First-principles data

formula	symmetry	theory	density [g/cm³]	cohesion energy [eV per atom]
triclinic Sr2NbMoO6	P-1	DFT (r2SCAN)	5.89	6.19